Calculated properties

We ran r2SCAN+rVV10 on Cs₃ThCl₇ in R-3m and found that its unit cell volume (hexagonal axes) is 1275 Å³ and its number of atoms in the cell is 33.